Computed values

Within r2SCAN, tetragonal LiY(BH₄)₄ (lithium yttrium borohydride) (P4̄2m, tetragonal) (remark: signs depend on the cell's orientation) is found to have a nonlinear optical coefficient d14 of 1.34 pm/V. triclinic bismuth titanium niobium oxide BiTiNbO₆ (P1, triclinic) was studied in r2SCAN (remark: signs depend on the cell's orientation), where its nonlinear optical coefficient d31 equals 2.71 pm/V, its nonlinear optical coefficient d11 equals 2.12 pm/V, its nonlinear optical coefficient d32 equals 1.73 pm/V, its nonlinear optical coefficient d22 equals -1.43 pm/V, its nonlinear optical coefficient d16 equals -1.28 pm/V and its nonlinear optical coefficient d14 equals -1.27 pm/V. triclinic Ag₂AlAsS₄ (P1, triclinic) was studied in r2SCAN (remark: signs depend on the cell's orientation), where its nonlinear optical coefficient d22 equals -43.1 pm/V, its nonlinear optical coefficient d14 equals 26.6 pm/V, its nonlinear optical coefficient d31 equals -11.3 pm/V, its nonlinear optical coefficient d23 equals -10.3 pm/V, its nonlinear optical coefficient d12 equals -9.59 pm/V and its nonlinear optical coefficient d32 equals 9.32 pm/V. Within r2SCAN, beta-BBO (remark: signs depend on the cell's orientation) is found to have a nonlinear optical coefficient d22 of -2.46 pm/V, a nonlinear optical coefficient d33 of -0.07 pm/V and a nonlinear optical coefficient d31 of 0.04 pm/V. Within r2SCAN, triclinic BaCu₂SnSeS₃ (P1, triclinic) (remark: signs depend on the cell's orientation) is found to have a nonlinear optical coefficient d23 of 65.5 pm/V, a nonlinear optical coefficient d22 of -51.9 pm/V, a nonlinear optical coefficient d11 of 47.0 pm/V, a nonlinear optical coefficient d12 of -34.7 pm/V, a nonlinear optical coefficient d31 of 33.6 pm/V and a nonlinear optical coefficient d14 of 9.14 pm/V. BaAu2GeS4 (I222) was studied in r2SCAN (remark: signs depend on the cell's orientation), where its nonlinear optical coefficient d14 equals 14.0 pm/V. tetragonal ordered Sr₀.₅Ca₀.₅SiP₂ (I4̄, tetragonal) was studied in r2SCAN (remark: signs depend on the cell's orientation), where its nonlinear optical coefficient d14 equals 23.9 pm/V and its nonlinear optical coefficient d31 equals -5.45 pm/V. rhombohedral zinc indium gallium oxide Zn₃InGaO₆ (R3m, rhombohedral) was studied in r2SCAN (remark: signs depend on the cell's orientation), where its nonlinear optical coefficient d33 equals -3.49 pm/V, its nonlinear optical coefficient d31 equals 0.65 pm/V and its nonlinear optical coefficient d22 equals -0.30 pm/V. ScNbNi2Sn2 (R3m) was studied in r2SCAN (remark: signs depend on the cell's orientation), where its nonlinear optical coefficient d33 equals 290 pm/V, its nonlinear optical coefficient d31 equals -69.0 pm/V and its nonlinear optical coefficient d22 equals 4.02 pm/V. tetragonal GeTe₂ (germanium ditelluride) (I4̄2d, tetragonal) was studied in r2SCAN (remark: signs depend on the cell's orientation), where its nonlinear optical coefficient d14 equals 278 pm/V. triclinic BaGa₂GeS₆ (BGGS) (P1, triclinic) was studied in r2SCAN (remark: signs depend on the cell's orientation), where its nonlinear optical coefficient d11 equals -14.8 pm/V, its nonlinear optical coefficient d23 equals 11.0 pm/V, its nonlinear optical coefficient d22 equals -9.87 pm/V, its nonlinear optical coefficient d16 equals -8.13 pm/V, its nonlinear optical coefficient d12 equals 7.88 pm/V and its nonlinear optical coefficient d33 equals -6.41 pm/V. Ba3B6O11(OH)2 (Pc) was studied in r2SCAN (remark: signs depend on the cell's orientation), where its nonlinear optical coefficient d11 equals -0.58 pm/V, its nonlinear optical coefficient d33 equals 0.43 pm/V, its nonlinear optical coefficient d13 equals 0.37 pm/V, its nonlinear optical coefficient d31 equals 0.20 pm/V, its nonlinear optical coefficient d12 equals -0.19 pm/V and its nonlinear optical coefficient d32 equals -0.09 pm/V. Within r2SCAN, triclinic BaAg₂SnSe₃S (P1, triclinic) (remark: signs depend on the cell's orientation) is found to have a nonlinear optical coefficient d11 of 19.6 pm/V, a nonlinear optical coefficient d23 of -17.3 pm/V, a nonlinear optical coefficient d22 of 10.7 pm/V, a nonlinear optical coefficient d12 of -6.90 pm/V, a nonlinear optical coefficient d33 of -6.32 pm/V and a nonlinear optical coefficient d32 of 5.54 pm/V. MgGaAlTe3Se (P1) was studied in r2SCAN (remark: signs depend on the cell's orientation), where its nonlinear optical coefficient d16 equals -5.36 pm/V, its nonlinear optical coefficient d23 equals 4.03 pm/V, its nonlinear optical coefficient d12 equals 2.37 pm/V and its nonlinear optical coefficient d33 equals 0.22 pm/V. Tl2HgSnSe4 (I-42m) was studied in r2SCAN (remark: signs depend on the cell's orientation), where its nonlinear optical coefficient d14 equals -20.6 pm/V. Within r2SCAN, tetragonal Ag₂Bi₂O₂SeS (P4mm, tetragonal) (remark: signs depend on the cell's orientation) is found to have a nonlinear optical coefficient d33 of -10.4 pm/V and a nonlinear optical coefficient d31 of 6.88 pm/V.